Calculated properties

When AsF5 (space group P63/mmc) is calculated with HSE06, the calculated direct band gap is 7.60 eV and the calculated E<sub>gap</sub> with SO coupling is 7.59 eV.
We ran r2SCAN on Mn<sub>2</sub>Co<sub>4</sub>Zn<sub>3</sub> (space group P-3m1) and found that its mean imaginary part of the interband dielectric function from 800 to 2500 nm is 23.
When Ti5GaSb3 (space group P63/mcm) is calculated with r2SCAN, the magnitude of the Sb quadrupole coupling constant is 105 MHz and the maximum antimony nuclear quadrupole resonance (NQR) frequency is 29.6 MHz.
When Ag<sub>3</sub>SbS<sub>4</sub> (space group I-42m) is calculated with r2SCAN, the one-dimensional rms displacement of Ag atoms at 0 K is 0.061 Å, the one-dimensional rms displacement of Sb atoms at 0 K is 0.040 Å and the one-dimensional rms displacement of S atoms at 0 K is 0.059 Å.
We ran r2SCAN on KLi3PbO4 (space group P-1) and found that its energy separation between the two highest valence bands is 0.01 eV.
When Ni<sub>2</sub>GaO<sub>2</sub>(BO<sub>3</sub>) ludwigite is calculated with r2SCAN+U, the calculated slope of the minimum direct gap vs. ln(V/V<sub>0</sub>) is -0.14 eV, the volume dependence of the magnetic moment, ∂ln m/∂ln V is 0.02 and the bulk modulus B is 196 GPa.
We ran r2SCAN on Ti<sub>6</sub>InSb<sub>2</sub> (space group P-62m) and found that its calculated E<sub>gap</sub> with SO coupling is 0.00 eV.
We ran optPBE-vdW on ordered GeSe<sub>0.75</sub>Te<sub>0.25</sub> (space group Pm) (remark: doubtful) and found that its electron effective mass is 0.31 mₑ.
We ran r2SCAN+U+rVV10 on Cs<sub>2</sub>MnPdBr<sub>6</sub> (space group Fm-3m) and found that its calculated band gap is 0.2 eV.
We ran r2SCAN on SmZnGa (space group P6<sub>3</sub>/mmc) and found that its unscreened plasma frequency is 3.52 eV, its root-mean-square Fermi velocity is 4.98 ×10⁵ m/s, its ρλ is 23.4 ×10⁻¹⁶ Ω m², its minimum plasma frequency is 2.25 eV, its largest principal plasma frequency is 4.01 eV and its ρ<sub>0λ</sub> along the best axis is 19.9 ×10⁻¹⁶ Ω m².
We ran r2SCAN+rVV10 on the Re(0001)/As<sub>2</sub>Se<sub>3</sub>(010) interface (remark: this method failed a lab check: work of separation) and found that its work per unit area to separate the interface into two free surfaces is 2.45 J m⁻².
When Li7O2Cl3 (space group I4/mmm) is calculated with DD-r2SCANH, the calculated band gap is 8.4 eV.